Computed values

formula & space group & case & method & result \\
\hline
TaCr2 & Fd-3m & (110) surface, ending in half a plane of Cr over TaCr & r²SCAN & mean surface energy γ 3.53 J m⁻²; mean tensile surface stress τ (in-plane average) 3.6 N/m \\
Pd4TiZr2As4 & #6 & (10-1) face, outermost layer half a layer of As, subsurface Pd and, on the other side, outermost layer half a layer of As, subsurface Pd, Pd, As and Pd & r²SCAN & mean surface energy γ 1.21 J m⁻²; mean tensile surface stress τ (in-plane average) 0.9 N/m \\
NiCs3F7 & #127 & (210) face, outermost layer Cs, subsurface CsF (out of CsNiF), F and 2 F and, on the other side, outermost layer 2 F, subsurface Cs, F, Cs, Ni (out of CsNiF), F and F & r²SCAN+U & mean surface energy γ 0.24 J m⁻²; ESS − EV (filled surface states) 0.36 eV; energy separation of unfilled surface states below the conduction-band bottom 0.27 eV; mean tensile surface stress τ (in-plane average) 0.2 N/m \\
Hf2TiPd4As4 & Pm & (10-1) surface, ending in half a plane of As over Pd and, on the other side, ending in half a plane of As over Pd, Pd, As and Pd & r²SCAN & mean surface energy γ 1.17 J m⁻²; mean tensile surface stress τ (in-plane average) 0.9 N/m \\
Pd5MgAs & #123 & (100) face, outermost layer Pd3As, subsurface MgPd2 and, on the other side, outermost layer MgPd2, subsurface Pd3As & r²SCAN & mean surface energy γ 1.50 J m⁻²; mean tensile surface stress τ (in-plane average) 1.4 N/m \\
InCuPr & #189 & (11-21) face, outermost layer 2 Cu, subsurface 2 Pr and, on the other side, outermost layer CuIn, subsurface Pr & r²SCAN & mean surface energy γ 1.04 J m⁻²; mean tensile surface stress τ (in-plane average) 1.1 N/m \\
TiZr3Ba4O12 & #107 & (110) face, outermost layer half a layer of O, subsurface Ba2ZrTiO2 and, on the other side, outermost layer half a layer of O, subsurface Ba2Zr2O2 & r²SCAN & mean surface energy γ 1.35 J m⁻²; ESS − EV (filled surface states) 0.31 eV; mean tensile surface stress τ (in-plane average) 0.5 N/m \\
AgCu7 & #225 & (111) face, outermost layer 4 Cu, subsurface Cu3Ag and, on the other side, outermost layer Cu3Ag, subsurface 4 Cu & r²SCAN & mean surface energy γ 1.39 J m⁻²; mean tensile surface stress τ (in-plane average) 1.6 N/m \\
AlAuSc & #190 & (0001) face, outermost layer Sc3Au, subsurface Au and, on the other side, outermost layer Au, subsurface 3 Al & r²SCAN & mean surface energy γ 1.62 J m⁻²; mean tensile surface stress τ (in-plane average) 0.8 N/m \\
SnAg2Te3 & #44 & (101) face, outermost layer 2 Ag, subsurface Sn and, on the other side, outermost layer 3 Te, subsurface Sn & r²SCAN+rVV10 & mean surface energy γ 0.40 J m⁻²; mean tensile surface stress τ (in-plane average) 0.3 N/m \\
Fe2Ba2N3 & #64 & (110) face, outermost layer N, subsurface Ba and, on the other side, outermost layer Ba, subsurface Fe & r²SCAN & mean surface energy γ 0.96 J m⁻²; mean tensile surface stress τ (in-plane average) -0.6 N/m \\
Rh4LaBa & #216 & (111) face, outermost layer Ba, subsurface 3 Rh and, on the other side, outermost layer Rh, subsurface La & r²SCAN & mean surface energy γ 1.20 J m⁻²; mean tensile surface stress τ (in-plane average) 3.3 N/m \\
SnCuAgTe3 & #11 & (001) face, outermost layer CuTe, subsurface CuTe and, on the other side, outermost layer Sn, subsurface AgTe2 & r²SCAN+rVV10 & mean surface energy γ 0.29 J m⁻²; mean tensile surface stress τ (in-plane average) 0.3 N/m \\
AuLaSb2 & #129 & (001) face, outermost layer La, subsurface Sb and, on the other side, outermost layer 2 Sb, subsurface La & r²SCAN+rVV10 & mean surface energy γ 1.04 J m⁻²; mean tensile surface stress τ (in-plane average) -1.0 N/m \\
Ru3Sc3As2P & #189 & (0001) face, outermost layer Ru3As2, subsurface Sc3P and, on the other side, outermost layer Sc3P, subsurface Ru3As2 & r²SCAN & mean surface energy γ 2.24 J m⁻²; mean tensile surface stress τ (in-plane average) 0.7 N/m \\
Ti2Co2Ir2GaAl & P-4m2 & (001) surface, ending in TiGa over CoIr and, on the other side, ending in CoIr over TiAl & r²SCAN & mean surface energy γ 2.69 J m⁻²; mean tensile surface stress τ (in-plane average) 3.8 N/m \\